DFT results

r2SCAN+rVV10 run on CdC2O4 in I41/amd finished: volume of the unit cell = 327.0 Å³, number of atoms in the cell = 28
DFT (PBEsol) run on ZnO in P42/mnm finished: volume of the conventional unit cell = 99.27 Å³, number of formula units Z = 4